Computed values

Zr$_{3}$W (space group Pm$\bar{3}$n, no. 223); PBE; cell volume V (8 atoms): 165.8 Å³; volume per atom: 20.72 Å³
Tl$_{3}$Bi$_{2}$SbTe$_{6}$ (space group C2/m, no. 12); r2SCAN+rVV10; unit cell volume (Z = 2): 821.3 Å³
Zn$_{2}$ScSn (space group P4/mmm, no. 123); PBEsol; cell volume: 71.24 Å³; number of atoms in the cell: 4
Zr$_{2}$MnPt$_{9}$ (space group P4/mmm, no. 123); PBEsol; unit cell volume (Z = 1): 186.1 Å³; volume per atom: 15.51 Å³